Compound; Space group; System; Functional; Result
Y6Sb3TeSe2; C2/m, No. 12; -; r²SCAN+rVV10; cell volume per atom 27.5 Å^3/atom
CS2; R-3c, No. 167; at 8 GPa; HSE06+D3(BJ); lowest zone-center optical phonon frequency (negative if imaginary) 38.32 cm⁻¹
Fe2Ni9Zn; P4/mmm, No. 123; -; DFT (r2SCAN); "unscreened Drude plasma energy 5.75 eV; lowest of the three principal unscreened plasma energies 5.65 eV; first (lowest) plasmon energy 11.29 eV; plasmonic figure of merit −ε′/ε″ at 633 nm 0.49; total solar absorptance of an opaque surface 31 %; visible light transmittance of a 10 nm film 16 %"
Co5PtS8; F-43m, No. 216; (110) face, terminated by half a layer of S over half a layer of Co, half a layer of S and Co3PtS4; DFT (r2SCAN); work function Φ 5.52 eV
Rb2NaMnF6; -; (100) surface slab, around 12 Å in thickness; HSE12; conduction band minimum below the vacuum level 3.35 eV
NaTcH2Cl8; C2/m, No. 12; -; hybrid DFT (HSE06); calculated smallest direct gap 0.59 eV
K3AgF6; P21/c; -; DFT (r2SCAN); magnetic moment per atom 0.20 Bohr magnetons per atom
Cu3InTiSe4; P21/m, No. 11; -; DFT (r2SCAN); splitting of the top two valence bands 0.01 eV